First-principles data

With PBEsol, we obtain for Sc2InN3 in I4/mmm a lowest optical phonon at the zone centre (negative if imaginary) of 133.5 cm⁻¹, a mean lattice thermal conductivity at 300 K of 15.87 W/(m K), a lattice thermal conductivity across the c axis at 300 K of 18.51 W/(m K), a lattice thermal conductivity along the c axis at 300 K of 10.61 W/(m K) and a mean lattice thermal conductivity at 300 K with a single isotope of each element of 15.89 W/(m K).
Calculations on ordered Sb0.5PAs0.5Al in P3m1, trigonal with PBEsol yield a lowest optical phonon at the zone centre (negative if imaginary) of 19.77 cm⁻¹.